With GGA-PBEsol, we obtain for ScAl2CNO in R-3m a lowest optical phonon frequency at Γ (imaginary shown as negative) of 110.5 cm-1. Calculations on the beryllium diphosphide (111) surface in P41212 (outermost layer half a plane of Be, subsurface BeP, from the bulk band edges) with r2SCAN meta-GGA yield a surface IP of 5.72 eV. Calculations on SrTiNiAs2 in I-4m2 with r2SCAN meta-GGA yield a Ni–As nearest-neighbor distance of 2.46 Å, a Ti–As nearest-neighbor distance of 2.46 Å and a Sr–As nearest-neighbor distance of 3.32 Å. Calculations on Ba3Sr4Ca4 in C2/m with r2SCAN meta-GGA yield an average QTAIM atomic volume of Ba of 48.8 Å3, an average QTAIM atomic volume of Sr of 42.1 Å3 and an average QTAIM atomic volume of Ca of 65.9 Å3. Calculations on NaInBr4 in P212121 with r2SCAN+rVV10 yield a CBM effective mass of 0.47 m₀. With r2SCAN meta-GGA, we obtain for Zr6Ti4MgAg in I4/mmm a heat of formation of 0.02 eV per atom. Calculations on Ba3YBi2O9 in P-3m1 with r2SCAN meta-GGA yield a calculated band gap with SOC of 0.00 eV. With r2SCAN+rVV10, we obtain for pentahydrite (MgSO4·5H2O) an elastic stiffness C44 of 17.9 GPa, an elastic stiffness C55 of 17.4 GPa, an elastic stiffness C66 of 19.3 GPa, an elastic stiffness C14 of 2.8 GPa, an elastic stiffness C15 of 8.1 GPa and an elastic stiffness C16 of -13.2 GPa.